Calculated properties

MgBe2(PO4)2 (C2) by r2SCAN+U => crystallographic density Dx 2.88 g/cc
CaCd2Al2 (I4/mmm) by DFT-r2SCAN => crystallographic density Dx 4.72 g/cc, energy above the convex hull of competing phases 32 meV/atom, cohesion energy 2.49 eV per atom, D(EF) 0.29 per eV per atom
trigonal RbTl₅O₃ (P31m, No. 157) by r2SCAN+rVV10 => crystallographic density Dx 9.07 g/cc, energy above the convex hull of competing phases -7 meV/atom, cohesion energy 3.18 eV per atom
trigonal La₂Th (P3̄m1, No. 164) by DFT-r2SCAN => crystallographic density Dx 8.00 g/cc, cohesion energy 4.59 eV per atom, D(EF) 1.52 per eV per atom
trigonal Li₆CaAlSi (P3m1, No. 156) by DFT-r2SCAN => crystallographic density Dx 1.43 g/cc, energy above the convex hull of competing phases 47 meV/atom, cohesion energy 2.38 eV per atom, D(EF) 0.22 per eV per atom
cubic WC (Fm3̄m, No. 225), no spin by DFT-PBE => crystallographic density Dx 15.48 g/cc, cohesion energy 7.83 eV per atom, D(EF) 0.53 per eV per atom; vs expt.: WC (hexagonal, P-6m2): density 15.6 g/cm³, cohesive energy 8.31 eV per atom (atomization energy from thermochemical data at 298 K)
LiSn (Pmma) by DFT-r2SCAN => crystallographic density Dx 5.07 g/cc, cohesion energy 2.73 eV per atom, D(EF) 0.261 per eV per atom
triclinic PbTaF₇ (P1̄, No. 2) by DFT-r2SCAN => crystallographic density Dx 6.75 g/cc, energy above the convex hull of competing phases 16 meV/atom, cohesion energy 5.11 eV per atom
tetragonal LuPuO₄ (P4/mmm, No. 123) by DFT-r2SCAN => crystallographic density Dx 11.00 g/cc, cohesion energy 6.61 eV per atom
tetragonal SrNiSn₃ (I4mm, No. 107) by DFT-r2SCAN => crystallographic density Dx 6.80 g/cc, energy above the convex hull of competing phases 0 meV/atom, cohesion energy 3.69 eV per atom, D(EF) 0.34 per eV per atom
β-Co₂As₂O₇ (C2/m, No. 12) by r2SCAN+U => crystallographic density Dx 4.80 g/cc
cubic SrIr₂ (Fd3̄m, No. 227) by DFT-PBEsol => crystallographic density Dx 14.06 g/cc, ⟨dNN⟩ 2.857 Å, a-axis length 7.640 Å, average Sr-site bond length (16 nearest neighbors) 3.203 Å; vs expt.: a = 7.7 Å (C15)
orthorhombic ThRhAlSi (Cmcm, No. 63) by DFT-r2SCAN => crystallographic density Dx 8.40 g/cc, cohesion energy 5.86 eV per atom, D(EF) 0.654 per eV per atom
trigonal CaSiF₆ (P312, No. 149) by DFT-r2SCAN => crystallographic density Dx 2.99 g/cc, energy above the convex hull of competing phases 9 meV/atom, cohesion energy 5.26 eV per atom; vs expt.: CaSiF6 (phase not stated): density 2.66 g/cm³ (291 K)
cubic BaPd₈P (Fm3̄m, No. 225) by DFT-PBEsol => crystallographic density Dx 8.93 g/cc, D(EF) 1.16 per eV per atom
Zr2Al (Fddd) by DFT-r2SCAN => crystallographic density Dx 5.49 g/cc, energy above the convex hull of competing phases 60 meV/atom, cohesion energy 5.34 eV per atom, D(EF) 1.09 per eV per atom; vs expt.: Zr2Al (phase not stated): density 5.654 g/cm³ (X-ray density)
tetragonal NiHfN₂ (P4/mmm, No. 123) by DFT-r2SCAN => crystallographic density Dx 10.47 g/cc, cohesion energy 6.14 eV per atom, D(EF) 0.225 per eV per atom
monoclinic CsCu₂AuF₈ (C2/m, No. 12) by DFT-r2SCAN => crystallographic density Dx 5.61 g/cc, energy above the convex hull of competing phases 59 meV/atom, cohesion energy 3.42 eV per atom
tetragonal ErMo₂O₇ (I4/mmm, No. 139) by DFT-r2SCAN => crystallographic density Dx 6.46 g/cc, energy above the convex hull of competing phases 177 meV/atom, D(EF) 0.11 per eV per atom
monoclinic NbOIBr (C2, No. 5) by r2SCAN+rVV10 => crystallographic density Dx 5.27 g/cc, energy above the convex hull of competing phases -4 meV/atom, cohesion energy 4.76 eV per atom
cubic Mo₇Mn (Im3̄m, No. 229) by DFT-r2SCAN => crystallographic density Dx 9.82 g/cc, cohesion energy 5.28 eV per atom, D(EF) 0.567 per eV per atom
triclinic NaFe₂O₄ (P1̄, No. 2) by r2SCAN+U => crystallographic density Dx 3.94 g/cc, energy above the convex hull of competing phases 56 meV/atom
Li8CeC (C2/m) by DFT-r2SCAN => crystallographic density Dx 1.67 g/cc, energy above the convex hull of competing phases 39 meV/atom, cohesion energy 2.44 eV per atom
MnV4O5 (C2/m) by r2SCAN+U => crystallographic density Dx 5.52 g/cc, energy above the convex hull of competing phases 30 meV/atom